{"compound": "Cs2Au2BrCl5", "space_group": "Cmmm", "method": "r2SCAN+rVV10", "net moment per formula unit [μB]": 0.00}
{"compound": "BaPt2B2", "space_group": "Fddd", "method": "r²SCAN", "total magnetic moment [μB per formula unit]": 0.00}
{"compound": "Lu3Tl5", "space_group": "Cmcm", "method": "r²SCAN", "net magnetic moment [μB per formula unit]": 0.00}
{"compound": "CsCl-type MgPd", "space_group": "Pm-3m", "method": "r²SCAN", "magnetic moment [μB per formula unit]": 0.00}
{"compound": "FeNiO3", "space_group": "R-3", "method": "HSE06", "total spin moment [μB/formula unit]": 2.0}
{"compound": "Zr6Co2N", "space_group": "P21/c", "method": "r²SCAN", "net moment per formula unit [μB]": 0.00}
{"compound": "Zr3Ta2C5", "space_group": "R-3m", "method": "PBEsol", "magnetic moment [μB per formula unit]": 0.00}
{"compound": "Nb2OTe2", "space_group": "P21/m", "method": "r2SCAN+rVV10", "remark": "the magnetic order is undecided", "net magnetic moment per f.u. [μ_B]": 0.09}
{"compound": "Y2V4Fe3C3", "space_group": "C2/c", "method": "r²SCAN", "magnetic moment per formula unit [μB]": 4.76}
{"compound": "Cd3Sb2S", "space_group": "P-6m2", "method": "rev-vdW-DF2", "net magnetic moment [μB/formula unit]": 0.00}
{"compound": "RbSrFeO3", "space_group": "Cmce", "method": "r²SCAN", "net magnetic moment per f.u. [μ_B]": 0.00}
{"compound": "Mn2CoNi", "space_group": "I-4m2", "method": "r²SCAN", "remark": "doubtful: it relaxed to a cell whose proportions differ from the given one's by over 8%; another spin order may be lower", "total spin moment [μB per formula unit]": 9.62}